| Compound | Space group | System | Theory | Remark | Result |
|---|---|---|---|---|---|
| tetragonal InPt3Y2Si4 | #115 | - | r²SCAN | - | reflectivity at 450 nm 46 %; reflectivity at 550 nm 44 %; reflectivity at 633 nm 46 %; reflectivity at 650 nm 47 % |
| VB2 contact to 6H-SiC (0001) | - | - | r2SCAN with HSE06 band edges | this method failed its lab check | electron injection barrier 0.09 eV; hole injection barrier 2.82 eV |
| cubic Fe3MgSr4O12 | #229 | - | HSE06 | - | maximum magnitude of the atomic-sphere moment μ(Fe) 3.03 μB |
| hexagonal SnZrMg14 | #187 | - | r²SCAN | - | density of states at the Fermi energy 0.42 per eV per atom |
| L12 Ru3Nb(100) | - | outermost layer NbRu, subsurface 2 Ru | r²SCAN | - | work function 4.8 eV |
| RbCdInI4 | P21/m | - | r2SCAN+rVV10 | - | computed Eg^dir 3.04 eV; computed band gap including spin-orbit coupling 2.71 eV |
| cubic AlGa7As8 | #216 | - | r²SCAN | - | aluminum electric field gradient (Vzz) 0.00 ×10²¹ V/m² |
| monoclinic SrP2S6 | #15 | - | r2SCAN+rVV10 | elastically unstable | calculated density 2.58 g/cm3 |
| triclinic Pu4PaS5 | #2 | - | r²SCAN | - | volume per atom 22 A^3/atom |
| tetragonal AlBe2LiSe4 | #82 | - | r²SCAN | - | ΔEf -1.1 eV per atom |
| orthorhombic InHf(001) | #63 | - | r²SCAN | - | work function 4.0 eV |
| GaAl2PAs2 | I-4m2 | - | r2SCAN+D3(BJ) | - | CBM effective mass 0.34 m_e |